Simulation summary

formula & space group & system & method & remark & result \\
\hline
Al2O3 & Pbcn, No. 60 & substitutional S on the O site, 8d site (0.15, 0.39, 0.4) & HSE06 & further charges may be stable & (4+/2+) CTL above the VBM 1.14 eV; (4+/2+) CTL below the CBM 6.35 eV; (2+/0) CTL above the VBM 1.92 eV; (2+/0) CTL below the CBM 5.57 eV \\
Ba3Ni2Zn4 & C2/m & - & r2SCAN & - & energy width ΔE of the hyperbolic window 0.00 eV; average interband ε₂ between 800 and 2500 nm 34 \\
Mg8IrGa2 & C2/m, No. 12 & - & r2SCAN & - & bulk modulus B 54 GPa \\
CuHg2BS4 & I-42m, No. 121 & - & HSE06 & - & calculated band gap E_g 1.4 eV \\
CaAu4Sn & F-43m & - & r2SCAN & - & C11 126 GPa; C12 88.0 GPa; C44 36.5 GPa \\
CrCo5P & P4/mmm, No. 123 & - & r2SCAN with spin–orbit coupling & - & spin magnetization μ₀M 0.27 T \\
Ba2Y(CO3)2F3 & Pbcn, No. 60 & O vacancy, 8d site (0.2, 0.12, 0.86) & r2SCAN with HSE06 band edges & further charges may be stable & (-/2-) CTL above the VBM 6.76 eV; (-/2-) CTL below the CBM 0.60 eV \\
ordered ScSe0.25S0.75 & Cmmm, No. 65 & - & r2SCAN+rVV10 & - & elongation of the equilibrium crystal shape 1; flatness of the Wulff construction 1; proportion of the equilibrium particle surface occupied by the dominant facet type 67 %; average surface energy γ_avg of the Wulff particle 0.79 J m⁻²; formation energy of a 5 nm nanoparticle -1.944 eV/atom; sphericity of the Wulff shape 0.81 \\